First-principles data

We ran DFT-r2SCAN on Li3Sc5S8 in R-3m and found that its electron–phonon coupling constant times mean square phonon energy in r2SCAN is 182 meV², its r2SCAN logarithmically averaged phonon energy ħω_log is 25.2 meV and its clean-limit depairing current density is 0.00 MA/cm².